Calculations on CoGa3Mg2 [P6_3/mmc, no. 194] with r2SCAN yield an energy above the convex hull of 40 meV per atom, an E_coh per atom of 2.94 eV atom⁻¹, a density of states at the Fermi level of 0.42 per eV per atom, a bare electronic specific heat coefficient γ of 5.94 mJ/(mol K²) and a ρ of 5.59 g/cm³.
With r2SCAN+rVV10, we obtain for Ag4Cl5 [P-1] an energy above the convex hull of 26 meV per atom, an E_coh per atom of 2.78 eV atom⁻¹, a density of states at the Fermi level of 0.57 per eV per atom, a bare electronic specific heat coefficient γ of 12.06 mJ/(mol K²) and a ρ of 5.20 g/cm³.
Calculations on Ag3Hf2 [P4/nmm, no. 129] with r2SCAN yield an energy above the convex hull of 42 meV per atom, an E_coh per atom of 4.31 eV atom⁻¹, a density of states at the Fermi level of 0.25 per eV per atom, a bare electronic specific heat coefficient γ of 2.95 mJ/(mol K²), a ρ of 12.04 g/cm³ and a formation enthalpy with spin-orbit coupling of -0.047 eV atom⁻¹.
With r2SCAN, we obtain for CaGe2Pt [Immm, no. 71] an energy above the convex hull of 0.0 meV per atom, an E_coh per atom of 4.67 eV atom⁻¹, a density of states at the Fermi level of 0.29 per eV per atom, a bare electronic specific heat coefficient γ of 2.76 mJ/(mol K²), a ρ of 8.02 g/cm³ and a formation enthalpy with spin-orbit coupling of -0.780 eV atom⁻¹.
With r2SCAN, we obtain for Ir3MgTa2 [P4/mmm, no. 123] an energy above the convex hull of 56 meV per atom, an E_coh per atom of 7.11 eV atom⁻¹, a density of states at the Fermi level of 0.62 per eV per atom, a bare electronic specific heat coefficient γ of 8.82 mJ/(mol K²), a ρ of 17.01 g/cm³ and a formation enthalpy with spin-orbit coupling of -0.611 eV atom⁻¹.
With r2SCAN+rVV10, we obtain for La4GeSb2 [I-42d] an energy above the convex hull of 7 meV per atom, an E_coh per atom of 5.01 eV atom⁻¹, a density of states at the Fermi level of 0.93 per eV per atom, a bare electronic specific heat coefficient γ of 15.26 mJ/(mol K²), a ρ of 6.58 g/cm³ and a formation enthalpy with spin-orbit coupling of -1.218 eV atom⁻¹.
With r2SCAN, we obtain for Rh2Si2Tm [I4/mmm, no. 139] an energy above the convex hull of 0.0 meV per atom, a density of states at the Fermi level of 0.42 per eV per atom, a bare electronic specific heat coefficient γ of 4.95 mJ/(mol K²) and a ρ of 8.99 g/cm³.
With r2SCAN, we obtain for ZrCo2Ni [Cmcm] an energy above the convex hull of 90 meV per atom, an E_coh per atom of 5.15 eV atom⁻¹, a density of states at the Fermi level of 0.67 per eV per atom, a bare electronic specific heat coefficient γ of 6.32 mJ/(mol K²) and a ρ of 8.36 g/cm³.